Formula & Symmetry & Method & Remark & Result \\
\hline
Mo2C (molybdenum hemicarbide) & P-3m1, No. 164 & r2SCAN & - & conventional cell volume (Z = 1) 37.47 Å³; volume per atom 12.49 Å³ \\
PbSnCd2PSb3 & P1, No. 1 & r2SCAN & - & conventional cell volume 265.2 Å³; number of formula units Z 1 \\
HBO2 (metaboric acid) & Pc, No. 7 & r2SCAN & - & conventional cell volume (Z = 4) 109.0 Å³ \\
VW2Nb3 & P4/mmm, No. 123 & LDA & - & conventional cell volume 94.28 Å³; number of formula units Z 1; volume per atom 15.71 Å³ \\
Na2Sb(AsF6)F6 & R-3 & r2SCAN & - & conventional cell volume (hexagonal axes) 686.4 Å³; number of atoms in the cell 48 \\
BiCaS2Cl & C2/m, No. 12 & AM05 & - & conventional cell volume (20 atoms) 528.4 Å³ \\
Cd2Cs2Sb2SeS5 & Cm, No. 8 & PET-MAD-S 1.6 (machine-learned potential) & - & conventional cell volume (24 atoms) 756.4 Å³ \\
Sb2OSe2 & P4/nmm, No. 129 & PBE+D3(BJ) & - & conventional cell volume 218.6 Å³; number of formula units Z 2 \\
HgIr2S5 & C2/m & r2SCAN & - & conventional cell volume 661.8 Å³; number of atoms in the cell 32 \\
Rb3ClI2 & P-3m1, No. 164 & r2SCAN & - & conventional cell volume 272.0 Å³; number of formula units Z 1; volume per atom 45.33 Å³ \\
TlOCl (thallium(III) oxychloride) & Pmmn, No. 59 & r²SCAN+rVV10 & - & conventional cell volume (6 atoms) 125.3 Å³; volume per atom 20.89 Å³ \\
Au3Tm & Pmmn, No. 59 & r²SCAN0 & - & conventional cell volume 152.0 Å³; number of atoms in the cell 8; volume per atom 19.00 Å³ \\
RuLa2LiO6 & P21/c, No. 14 & HSE06 & not the ground state & conventional cell volume 245.5 Å³; number of atoms in the cell 20 \\
In4P3Sb & Amm2, No. 38 & r2SCAN & - & conventional cell volume 447.7 Å³; number of formula units Z 2 \\
CuMnO5S & C2/m, No. 12 & r2SCAN & - & conventional cell volume 411.5 Å³; number of formula units Z 4; volume per atom 12.86 Å³ \\
SrIrSn5 & P4/mmm & r2SCAN & - & conventional cell volume 176.3 Å³; number of formula units Z 1 \\
CdHfO3 (cadmium hafnate) & Pnma, No. 62 & PBEsol & - & conventional cell volume 245.8 Å³; number of formula units Z 4 \\
RbOsO3 & R-3m & r2SCAN & - & conventional cell volume (hexagonal axes, 45 atoms) 647.1 Å³ \\
Mg4Te3S & P-43m & r²SCAN+rVV10 & - & conventional cell volume 242.4 Å³; number of formula units Z 1 \\
MoZr2C2 & P4/mbm, No. 127 & r2SCAN & - & conventional cell volume (10 atoms) 129.4 Å³ \\
Ti4Si2CN & P-3m1 & PET-OMat-S (machine-learned potential) & - & conventional cell volume 101.5 Å³; number of atoms in the cell 8 \\
Sr2AlTaO6 (strontium aluminum tantalate) & I4/m, No. 87 & HSE06 & - & conventional cell volume 235.3 Å³; number of atoms in the cell 20 \\
ThRhPd2 & P4/mmm & r²SCAN+rVV10 & - & conventional cell volume 71.04 Å³; number of atoms in the cell 4 \\
GaMn2Na2Te5 & C2, No. 5 & r2SCAN & - & conventional cell volume 644.2 Å³; number of formula units Z 2 \\
SrZn2OS2 & Pmn21 & HSE06 & - & conventional cell volume (12 atoms) 239.3 Å³; volume per atom 19.94 Å³ \\
Rh4Mg3CaN4 & I-42m, No. 121 & HSE06 & - & conventional cell volume (Z = 2) 330.7 Å³; volume per atom 13.78 Å³ \\
Sn2Ti5ZrO & Cm, No. 8 & SevenNet-0 (machine-learned potential) & - & conventional cell volume 304.0 Å³; number of formula units Z 2; volume per atom 16.89 Å³ \\
AlInZnO4 & R3m, No. 160 & SevenNet-0 (machine-learned potential) & - & conventional cell volume (hexagonal axes) 244.8 Å³; number of formula units Z 3 \\
C15 Ir2Nd & - & HSE06 & - & conventional cell volume (Z = 8) 442.3 Å³; volume per atom 18.43 Å³ \\
TaHf & Pm-3m, No. 221 & PET-OMAD-S (machine-learned potential) & - & conventional cell volume 38.54 Å³; number of formula units Z 1 \\
AgBi2O4 & P4/ncc & r2SCAN & - & conventional cell volume (Z = 4) 472.6 Å³ \\
BiAuIn2 & F-43m, No. 216 & PBE & - & conventional cell volume (16 atoms) 416.7 Å³ \\